Computed values

[PBE] Fe2PtNi in Pmmm: total spin moment = 6.53 μB per formula unit
[r2SCAN] Sc2Ta3Ir5 in P4/mmm, tetragonal: total spin moment per formula unit = 0.00 μB
[r2SCAN+rVV10] KTlWO4 in Pnma, orthorhombic: net moment per formula unit = 0.00 μB
[r2SCAN] Sc4ZrO2N4 in C2/m, monoclinic: total spin moment per formula unit = 0.00 μB
[r2SCANh] NiTc2O8 in P-3, trigonal (remark: the magnetic order is undecided): total magnetic moment = 2.00 μB per formula unit
[r2SCAN] LaCrGe3 in P63/mmc (remark: other calculations of this phase find no net moment): total spin moment = 1.80 μB per formula unit
[r2SCAN] YCo2NiO6 in Cmcm, orthorhombic (remark: another spin order may be lower): net magnetic moment = 5.0 μB per formula unit
[r2SCAN+rVV10] AgCr2Te4 in Fd-3m, cubic: magnetic moment = 5.64 μB per formula unit